DFT results

At the r2SCAN level, LaMg7Ni5 (Imm2) shows an E_above_hull of 81 meV atom⁻¹, an atomization energy per atom of 3.10 eV per atom, a total density of states (TDOS) at EF of 0.49 per eV per atom, a γ_bare of 15.1 mJ/(mol K²) and a ρ_calc of 4.55 g cm⁻³.
At the PET-OMAD-S (machine-learned potential) level, TaMo (Cmmm) shows a frequency of the lowest Γ-point optical mode (negative values denote imaginary frequencies) of 158.8 cm^-1, an orientation-averaged linear thermal expansion coefficient αL(300 K) of 6.189 ppm/K, a Grüneisen constant γ at 300 K of 1.688, a CP(T = 300 K) of 47.76 J/(mol K) and a third-law entropy at 298.15 K of 66.68 J/(mol K).
At the r2SCAN level, Mg3PdIn3 (P6_3/mmc) shows an E_above_hull of 64 meV atom⁻¹, an atomization energy per atom of 2.60 eV per atom, a total density of states (TDOS) at EF of 0.31 per eV per atom, a γ_bare of 5.11 mJ/(mol K²) and a ρ_calc of 5.85 g cm⁻³.
According to r2SCAN, La2Cu15Al2 (R-3m) has an E_above_hull of 48 meV atom⁻¹, an atomization energy per atom of 4.01 eV per atom, a total density of states (TDOS) at EF of 0.55 per eV per atom, a γ_bare of 24.9 mJ/(mol K²) and a ρ_calc of 7.83 g cm⁻³.